Computed values

Compound; Space group; Case; Theory; Average volume per atom [Å^3/atom]
CuBi; Pmma; biaxially strained by -1% in the (001) plane; r²SCAN+D3(BJ); 21.1